Computed values

formula  symmetry  system  theory  remark  result
orthorhombic La<sub>6</sub>Au<sub>2</sub>Al  Immm, No. 71  -  r2SCAN meta-GGA  -  E<sub>hull</sub> 66 meV/atom; cohesive energy (E<sub>coh</sub>) 4.25 eV atom⁻¹; DOS at E<sub>F</sub> 1.15 per eV per atom; unenhanced Sommerfeld coefficient γ 24.30 mJ/(mol K²); D<sub>calc</sub> 7.28 g/cm³; formation energy with SOC -0.484 eV atom⁻¹
orthorhombic Sc<sub>5</sub>Ru<sub>6</sub>Sb  Immm, No. 71  -  r2SCAN meta-GGA  -  E<sub>hull</sub> 0.0 meV/atom; cohesive energy (E<sub>coh</sub>) 5.63 eV atom⁻¹; DOS at E<sub>F</sub> 0.47 per eV per atom; unenhanced Sommerfeld coefficient γ 13.3 mJ/(mol K²); D<sub>calc</sub> 8.13 g/cm³; formation energy with SOC -0.592 eV atom⁻¹
Sr2Mn2CmO7  I4/mmm  -  r²SCAN+U  -  E<sub>hull</sub> 10 meV/atom; DOS at E<sub>F</sub> 0.07 per eV per atom; unenhanced Sommerfeld coefficient γ 0.19 ×10⁻⁴ k_B/K per atom; D<sub>calc</sub> 7.23 g/cm³; total magnetic moment 0.00 μB per formula unit; formation energy with SOC -2.785 eV atom⁻¹
orthorhombic Ce<sub>3</sub>ReN<sub>6</sub>  Cmc2<sub>1</sub>, No. 36  -  r2SCAN meta-GGA  -  E<sub>hull</sub> 0.0 meV/atom; cohesive energy (E<sub>coh</sub>) 6.15 eV atom⁻¹; DOS at E<sub>F</sub> 0.65 per eV per atom; unenhanced Sommerfeld coefficient γ 15.2 mJ/(mol K²); D<sub>calc</sub> 7.46 g/cm³; formation energy with SOC -1.324 eV atom⁻¹
orthorhombic Zr<sub>2</sub>Pt  Pnma, No. 62  -  r2SCAN meta-GGA  -  E<sub>hull</sub> 16 meV/atom; cohesive energy (E<sub>coh</sub>) 6.50 eV atom⁻¹; DOS at E<sub>F</sub> 0.77 per eV per atom; unenhanced Sommerfeld coefficient γ 5.46 mJ/(mol K²); D<sub>calc</sub> 10.01 g/cm³; formation energy with SOC -0.816 eV atom⁻¹
CaCo3Si2  Imma  -  r2SCAN meta-GGA  -  E<sub>hull</sub> 52 meV/atom; cohesive energy (E<sub>coh</sub>) 4.67 eV atom⁻¹; DOS at E<sub>F</sub> 0.42 per eV per atom; unenhanced Sommerfeld coefficient γ 5.88 mJ/(mol K²); D<sub>calc</sub> 5.57 g/cm³
SrAgGa2  R-3m  -  r2SCAN meta-GGA  -  E<sub>hull</sub> 100 meV/atom; cohesive energy (E<sub>coh</sub>) 2.94 eV atom⁻¹; DOS at E<sub>F</sub> 0.44 per eV per atom; unenhanced Sommerfeld coefficient γ 4.16 mJ/(mol K²); D<sub>calc</sub> 5.80 g/cm³
orthorhombic TiTa<sub>2</sub>Rh<sub>5</sub>  Pbam, No. 55  -  r2SCAN meta-GGA  -  E<sub>hull</sub> 11 meV/atom; cohesive energy (E<sub>coh</sub>) 6.65 eV atom⁻¹; DOS at E<sub>F</sub> 0.72 per eV per atom; unenhanced Sommerfeld coefficient γ 13.60 mJ/(mol K²); D<sub>calc</sub> 12.85 g/cm³; formation energy with SOC -0.677 eV atom⁻¹
amorphous 46.8ZnO·36.3SnO<sub>2</sub>·11.1Al<sub>2</sub>O<sub>3</sub>·5.8Ga<sub>2</sub>O<sub>3</sub>  -  -  r²SCAN+rVV10  a learned potential made the glass  phonon entropy at 300 K 2.36 k_B per atom; phonon zero-point energy 69.6 meV/atom
orthorhombic CaCu<sub>2</sub>O<sub>4</sub>  Pmna, No. 53  -  r2SCAN meta-GGA  -  constant-volume heat capacity at 50 K 16.8 J/(mol K); constant-volume heat capacity at 100 K 51.1 J/(mol K); constant-volume heat capacity at 200 K 102.2 J/(mol K); constant-volume heat capacity at 298 K 130.9 J/(mol K); constant-volume heat capacity at 600 K 161.0 J/(mol K); constant-volume heat capacity at 1000 K 169.4 J/(mol K)
Ti<sub>4</sub>GaC<sub>3</sub> MAX phase  -  -  r2SCAN meta-GGA  -  E<sub>hull</sub> 0.0 meV/atom; cohesive energy (E<sub>coh</sub>) 6.49 eV atom⁻¹; DOS at E<sub>F</sub> 0.22 per eV per atom; unenhanced Sommerfeld coefficient γ 4.16 mJ/(mol K²); D<sub>calc</sub> 5.18 g/cm³
rhombohedral YCo<sub>2</sub>Zn  R3m, No. 160  -  PBEsol+DMFT  -  Sommerfeld constant 42.48 mJ/(mol K²)
hexagonal MnRhP  P-62m, No. 189  -  r2SCAN meta-GGA  -  constant-volume heat capacity at 50 K 15.6 J/(mol K); constant-volume heat capacity at 100 K 40.2 J/(mol K); constant-volume heat capacity at 200 K 61.2 J/(mol K); constant-volume heat capacity at 298 K 68.1 J/(mol K); constant-volume heat capacity at 600 K 72.9 J/(mol K); constant-volume heat capacity at 1000 K 74.1 J/(mol K)
monoclinic CsUCl<sub>4</sub>  C2/c, No. 15  -  r²SCAN+U  -  S<sub>vib</sub>(50 K) 49.2 J/(mol K); S<sub>vib</sub>(100 K) 111.6 J/(mol K); S<sub>vib</sub>(200 K) 199.2 J/(mol K); S<sub>vib</sub>(298 K) 256.2 J/(mol K); S<sub>vib</sub>(600 K) 358.2 J/(mol K); S<sub>vib</sub>(1000 K) 434.4 J/(mol K)
Ba2B2O5  P21/c  -  r2SCAN meta-GGA  -  S<sub>vib</sub>(50 K) 23.4 J/(mol K); S<sub>vib</sub>(100 K) 67.5 J/(mol K); S<sub>vib</sub>(200 K) 142.2 J/(mol K); S<sub>vib</sub>(298 K) 198.0 J/(mol K); S<sub>vib</sub>(600 K) 318.6 J/(mol K); S<sub>vib</sub>(1000 K) 423.0 J/(mol K)
orthorhombic La<sub>2</sub>Y<sub>2</sub>In<sub>3</sub>  Cmmm, No. 65  -  r2SCAN meta-GGA  -  E<sub>hull</sub> 126 meV/atom; cohesive energy (E<sub>coh</sub>) 3.82 eV atom⁻¹; DOS at E<sub>F</sub> 0.59 per eV per atom; unenhanced Sommerfeld coefficient γ 9.66 mJ/(mol K²); D<sub>calc</sub> 6.36 g/cm³
monoclinic Rb<sub>5</sub>Ce<sub>2</sub>Cl<sub>12</sub>  C2/m, No. 12  -  r²SCAN+U  -  E<sub>hull</sub> 58 meV/atom; DOS at E<sub>F</sub> 0.58 per eV per atom; unenhanced Sommerfeld coefficient γ 26.0 mJ/(mol K²); D<sub>calc</sub> 2.99 g/cm³
tetragonal Zr<sub>2</sub>MnGa<sub>8</sub>  P4/mmm, No. 123  -  r2SCAN meta-GGA  -  E<sub>hull</sub> 35 meV/atom; cohesive energy (E<sub>coh</sub>) 3.79 eV atom⁻¹; DOS at E<sub>F</sub> 0.33 per eV per atom; unenhanced Sommerfeld coefficient γ 8.6 mJ/(mol K²); D<sub>calc</sub> 7.16 g/cm³
SrPtSn  Pnma  -  ab initio molecular dynamics (r²SCAN+rVV10, at a learned potential's melting point)  -  melting enthalpy ΔH<sub>m</sub> from first-principles molecular dynamics 74.4 kJ/mol; ΔV<sub>fus</sub>/V<sub>solid</sub> 11.6 %; volume per atom of the crystalline phase at the predicted melting temperature (DFT-MD) 25.89 A^3/atom; melt density from ab initio molecular dynamics at the calculated melting temperature 7.69 g/cm³; mean self-diffusion coefficient D of the liquid at the calculated melting temperature from ab initio molecular dynamics 0.8 10⁻⁵ cm²/s; electronic DOS at E<sub>F</sub> of the melt from ab initio molecular dynamics at the calculated melting temperature 0.48 per eV and atom
orthorhombic V<sub>6</sub>CrMn  Amm2, No. 38  -  r2SCAN meta-GGA  -  E<sub>hull</sub> 30 meV/atom; cohesive energy (E<sub>coh</sub>) 4.37 eV atom⁻¹; DOS at E<sub>F</sub> 0.87 per eV per atom; unenhanced Sommerfeld coefficient γ 16.48 mJ/(mol K²); D<sub>calc</sub> 6.61 g/cm³
IrNb4S8  P63/mmc  -  r2SCAN meta-GGA  -  E<sub>hull</sub> 0.0 meV/atom; cohesive energy (E<sub>coh</sub>) 5.52 eV atom⁻¹; DOS at E<sub>F</sub> 0.23 per eV per atom; unenhanced Sommerfeld coefficient γ 7.2 mJ/(mol K²); D<sub>calc</sub> 5.90 g/cm³; formation energy with SOC -1.179 eV atom⁻¹
trigonal ordered Sc<sub>0.5</sub>Al<sub>0.5</sub>N  P-3m1, No. 164  -  PET-OMAD-S (machine-learned potential)  -  lowest q = 0 optical phonon frequency ν<sub>opt</sub> (minus sign if imaginary) 121.7 cm^-1; mean linear expansion coefficient α at 300 K 8.619 ppm/°C; Grüneisen constant γ at 300 K 1.838; heat capacity C<sub>p</sub> at 300 K 36.76 J/(mol K); S(298.15 K) 29.02 J/(mol K)
tetragonal GdNb<sub>2</sub>Al<sub>4</sub>  I4/mmm, No. 139  -  PBEsol+DMFT  -  Sommerfeld constant 10.318 mJ/(mol K²)
MoWPt4Co2  Amm2  1 + 1 superlattice  PBEsol+DMFT  -  Sommerfeld constant 35.216 mJ/(mol K²)